Computed values

- BaIrAsF (space group P4/nmm): r2SCAN meta-GGA N(E_F) 0.33 per eV per atom
- Pd5CuAu4 (space group P4/mmm): r2SCAN meta-GGA density of states at the Fermi level with spin-orbit coupling 0.52 per eV per atom
- La4GeTe2Se (space group P2/m, No. 10): r2SCAN+rVV10 (ρλ)_max (worst transport axis) 32.2 ×10⁻¹⁶ Ω m²
- Rb2Ga2As2O (space group C2/m, No. 12): HSE06 hybrid DFT computed VBM–CBM gap 1.71 eV
- MgLiVO4 (space group Cmcm, No. 63), under an applied pressure of 10 GPa: vdW-DF2 lowest q = 0 optical phonon frequency ν_opt (minus sign if imaginary) 107.2 cm⁻¹
- Ga4Al2AsSb5 (space group C2), (100) surface, 6.4 Å film: DFT (PBEsol) work function Φ 4.82 eV
- A15 Nb3Au: BEEF-vdW formation energy per atom -0.05 eV/atom
- Co2AlB2 (space group Cmmm, No. 65): r2SCAN meta-GGA largest atomic magnetic moment 0.54 μB, magnetic polarization J 0.00 T, magnitude of the spin polarization at the Fermi level 0.00 %, energy change from FM to the most stable non-FM ordering -7 meV per magnetic atom
- SrErIO6 (space group P-31c, No. 163): r2SCAN meta-GGA m_e* (∥ ab) 0.63 m₀, c-axis electron effective mass 0.92 m₀
- InAlBr4 (space group Pnna): derived from HSE06, and from the study of self-trapping (r2SCAN, with the carrier's self-interaction removed), with any spin-orbit correction computed band gap (including any spin-orbit correction) minus the self-trapped hole level depth 2.37 eV
- Sc3Zr5 (space group Cmmm, No. 65): r2SCAN meta-GGA distance between the nearest scandium and zirconium atoms 3.17 angstrom, closest Zr–Zr contact distance 3.18 angstrom, closest Sc–Sc contact distance 3.20 angstrom
- KY5S8 (space group C2/m): HSE06 hybrid DFT average volume per atom 26.9 Å3/atom
- Zr3Ti3SiAs2 (10-10) surface (space group P-62m, No. 189), 12.0 Å thick: r2SCAN+SOC computed VBM–CBM gap 0.00 eV
- VWCr2 (space group F-43m, No. 216): r2SCAN meta-GGA N(E_F) 0.78 per eV per atom
- nickel dibromide (space group R-3m, No. 166): r2SCAN+U+rVV10 E(VB) − E(VB−1) in the spin channel of the valence-band maximum 0.00 eV
- Y2MnSi2 (space group C2/m): r2SCAN meta-GGA computed VBM–CBM gap 0.00 eV